{"formula": "GeVO₄", "sg": "P1̄", "xc": "r2SCAN+U", "unit cell volume (12 atoms) [Å³]": 113.6, "volume per atom [Å³]": 9.470}
{"formula": "Sr3HfSn2O9", "sg": "P4/mmm", "xc": "SevenNet-0 (machine-learned potential)", "unit cell volume (Z = 1) [Å³]": 210.2, "volume per atom [Å³]": 14.02}